[PBEsol+DMFT] B2 Ti1 W1 (Pmc21): electronic specific heat coefficient = 1.772 mJ/(mol K²)
[PBEsol+DMFT] Cr2Rh3 (I4/mmm), +4.5% shear strain between [110] and [001]: electronic specific heat coefficient = 16.155 mJ/(mol K²)
[PBEsol+DMFT] Pd5 Ta1 (P2/m): electronic specific heat coefficient = 6.648 mJ/(mol K²)
[PBEsol+DMFT] S2 Se4 Ti3 (P-3m1): electronic specific heat coefficient = 4.518 mJ/(mol K²)